crystal; symmetry; theory; remark; result
niobium phosphide; I4_1md, #109; PBEsol; -; "unit cell volume 124.3 Å³; number of atoms in the cell 8"
HfTiZnIn; P4mm, #99; r²SCAN; -; "cell volume V 73.27 Å³; number of formula units Z 1; volume per atom 18.32 Å³"
K2Sb2TeSe3; P1, #1; r²SCAN+rVV10; -; "unit-cell volume 272.3 Å³; number of atoms in the cell 8"
CeCo3B2; P6/mmm, #191; LDA; -; unit-cell volume (6 atoms) 62.40 Å³
TlZnOF3; Pmn2_1, #31; r²SCAN+rVV10; -; unit cell volume (Z = 2) 157.9 Å³
Na2RuO3; C2/c; r²SCAN; -; conventional cell volume (48 atoms) 531.4 Å³
Y2AlSi2; Immm, #71; PBE; -; unit cell volume (Z = 2) 204.3 Å³
Ta41Sb8Se8; C2, #5; r²SCAN; -; "unit cell volume 2321 Å³; number of formula units Z 2"
HfZr2TiO8; P-4m2, #115; MACE-MPA-0 (machine-learned potential); -; cell volume V (12 atoms) 135.6 Å³
Mn4CrSe5; C222_1, #20; r²SCAN; -; unit cell volume (Z = 4) 785.2 Å³
Mn2HF3; P2_1/c, #14; r²SCAN+U; -; "unit-cell volume 302.2 Å³; number of formula units Z 4"
Zn3Ga2Se6; R3, #146; PBEsol; -; unit cell volume (hexagonal axes, Z = 3) 771.6 Å³
MnCoPt; I4mm; SevenNet-0 (machine-learned potential); doubtful: it relaxed to a cell whose proportions differ from the given one's by over 8%; unit-cell volume (Z = 2) 79.63 Å³
pyrochlore yttrium pyrogermanate; -; r²SCAN; -; "unit cell volume 974.2 Å³; number of formula units Z 8; volume per atom 11.07 Å³"
MnHgSe2; R-3m, #166; MACE-MPA-0 (machine-learned potential); -; "unit-cell volume (hexagonal axes) 295.7 Å³; number of atoms in the cell 12"
spinel cadmium orthosilicate; -; r²SCAN; -; cell volume (Z = 8) 656.9 Å³